1. ordoñezite (O₆Sb₂Zn): Boltzmann equation in r2SCAN off-diagonal share of the lattice thermal conductivity at 300 K from r2SCAN Boltzmann transport 1.86 %, anisotropy factor κ_lat(max)/κ_lat(min) at T = 300 K from the BTE with the r2SCAN meta-GGA 1.05, lattice thermal conductivity along the least conductive direction at 300 K (BTE, r2SCAN) 19.05 W m⁻¹ K⁻¹, mean relative phonon linewidth at 300 K (BTE, r2SCAN) 1.05 %, average lattice thermal conductivity at 300 K from the Boltzmann transport equation with r2SCAN 19.38 W m⁻¹ K⁻¹
2. wurtzite CdS (P6₃mc): Boltzmann equation in r2SCAN off-diagonal share of the lattice thermal conductivity at 300 K from r2SCAN Boltzmann transport 0.30 %, anisotropy factor κ_lat(max)/κ_lat(min) at T = 300 K from the BTE with the r2SCAN meta-GGA 1.11, lattice thermal conductivity along the least conductive direction at 300 K (BTE, r2SCAN) 12.73 W m⁻¹ K⁻¹, mean relative phonon linewidth at 300 K (r2SCAN) 0.8 %, average lattice thermal conductivity at 300 K from the Boltzmann transport equation with r2SCAN 13.18 W m⁻¹ K⁻¹ [observed: thermal conductivity 15.9 W/(m K) (287 K)]
3. pyrite-type O₂Pb (Pa3̄): Boltzmann equation in r2SCAN off-diagonal share of the lattice thermal conductivity at 300 K from r2SCAN Boltzmann transport 8.00 %, mean relative phonon linewidth at 300 K (r2SCAN) 2.8 %